## orthorhombic K<sub>2</sub>TiO<sub>3</sub> [Cmcm, #63], tantalum-for-titanium substitution
r2SCAN with HSE06 band edges results
remark: further charges may be stable
FWHM at room temperature of the luminescence from hole capture by a centre of charge 0: 0.68 eV

## orthorhombic IrPTe [Pbca, #61], iridium-site vacancy
r2SCAN with HSE06 band edges results
remark: further charges may be stable
FWHM at room temperature of the luminescence from hole capture by a centre of charge -1: 0.18 eV

## tetragonal Ti<sub>2</sub>FePtSb<sub>2</sub> [I-42d, #122], titanium-site vacancy
r2SCAN with HSE06 band edges results
FWHM at room temperature of the luminescence from hole capture by a centre of charge -3: 0.26 eV

## α-MoO<sub>3</sub> [Pnma, #62], antimony-for-molybdenum substitution
HSE results
FWHM at room temperature of the luminescence from hole capture by a centre of charge -1: 0.71 eV

## orthorhombic Sr<sub>2</sub>MgBiSb [Cmc2<sub>1</sub>, #36], iron-for-magnesium substitution
r2SCAN+rVV10 with HSE06 band edges results
full width at half maximum of the emission band at room temperature for electron capture at charge +1: 0.26 eV

## rhombohedral Pb<sub>2</sub>ZrTiO<sub>6</sub> [R3m, #160], nickel at an interstitial site
HSE results
remark: further charges may be stable
FWHM at room temperature of the luminescence from hole capture by a centre of charge +1: 0.71 eV

## sapphire (Al<sub>2</sub>O<sub>3</sub>), phosphorus at an interstitial site
r2SCAN with HSE06 band edges results
FWHM at room temperature of the luminescence from hole capture by a centre of charge -1: 0.83 eV

## SrY2O4 [Fd-3m], N on O's site
r2SCAN with HSE06 band edges results
full width at half maximum of the emission band at room temperature for electron capture at charge 0: 0.61 eV

## monoclinic Ca<sub>2</sub>PtSnO<sub>6</sub> [P2<sub>1</sub>/c, #14], nitrogen-for-oxygen substitution, Wyckoff 4e, x = 0.14, y = 0.2, z = 0.45
r2SCAN with HSE06 band edges results
FWHM at room temperature of the luminescence from hole capture by a centre of charge -1: 0.46 eV

## KNa2YSi6O15 [Imma], Al on Si's site, site 16j at 0.17 0.15 0.47
r2SCAN with HSE06 band edges results
full width at half maximum of the emission band at room temperature for electron capture at charge 0: 0.75 eV

## Ruddlesden-Popper Sr<sub>2</sub>SnO<sub>4</sub> [I4/mmm, #139], oxygen interstitial
r2SCAN with HSE06 band edges results
FWHM at room temperature of the luminescence from hole capture by a centre of charge -2: 0.58 eV

## trigonal YOF, oxygen antisite on the fluorine site
r2SCAN with HSE06 band edges results
full width at half maximum of the emission band at room temperature for electron capture at charge 0: 0.72 eV

## monoclinic LuBiO<sub>3</sub> [C2/c, #15], tin-for-bismuth substitution
r2SCAN with HSE06 band edges results
full width at half maximum of the emission band at room temperature for electron capture at charge 0: 0.67 eV

## Nb2Se9 [P-1], P on Se's site, site 2i at 0.08 0.84 0.17
r2SCAN+rVV10 with HSE06 band edges results
FWHM at room temperature of the luminescence from hole capture by a centre of charge -1: 0.26 eV

## BaCa2Si3O9 [P-1], F on O's site, site 2i at 0.4 0.11 0.23
r2SCAN with HSE06 band edges results
FWHM at room temperature of the luminescence from hole capture by a centre of charge -1: 0.83 eV

## tetragonal CsNaTe [P4/nmm, #129], cesium-site vacancy
r2SCAN+rVV10 with HSE06 band edges results
remark: further charges may be stable
full width at half maximum of the emission band at room temperature for electron capture at charge 0: 0.36 eV

## Sr2CaMoO6 [P21/c], F on O's site, site 4e at 0.36 0.23 0.05
r2SCAN with HSE06 band edges results
remark: further charges may be stable
FWHM at room temperature of the luminescence from hole capture by a centre of charge 0: 0.65 eV

## monoclinic ZrO2 [P21/c], Pb on Zr's site
r2SCAN with HSE06 band edges results
remark: further charges may be stable
FWHM at room temperature of the luminescence from hole capture by a centre of charge -2: 0.57 eV

## rutile TiO<sub>2</sub> [P4<sub>2</sub>/mnm, #136], vanadium-for-titanium substitution
r2SCAN with HSE06 band edges results
FWHM at room temperature of the luminescence from hole capture by a centre of charge 0: 0.62 eV

## Cu2CdSnS4 [Pmn21], Sb on Sn's site
r2SCAN with HSE06 band edges results
FWHM at room temperature of the luminescence from hole capture by a centre of charge 0: 0.25 eV

## cubic Si(CN<sub>2</sub>)<sub>2</sub> [Pn-3m, #224], boron-for-silicon substitution
HSE results
remark: further charges may be stable; The perfect crystal gains by a distortion that a defect or a carrier set off in another calculation, so it is probably unstable at 0 K, and these numbers are for the undistorted form
full width at half maximum of the emission band at room temperature for electron capture at charge 0: 0.70 eV

## maricite-type AgMgVO<sub>4</sub>, magnesium antisite on the vanadium site
r2SCAN with HSE06 band edges results
remark: further charges may be stable
FWHM at room temperature of the luminescence from hole capture by a centre of charge -2: 0.44 eV

## fergusonite LaNbO<sub>4</sub>, chlorine-for-oxygen substitution, 8f site, fractional coordinates 0.24, 0.47, 0.18
r2SCAN with HSE06 band edges results
remark: further charges may be stable
FWHM at room temperature of the luminescence from hole capture by a centre of charge 0: 0.65 eV

## rhombohedral Ba<sub>6</sub>SnNb<sub>4</sub>O<sub>18</sub> [R-3m, #166], niobium antisite on the tin site
r2SCAN with HSE06 band edges results
remark: further charges may be stable
FWHM at room temperature of the luminescence from hole capture by a centre of charge 0: 0.53 eV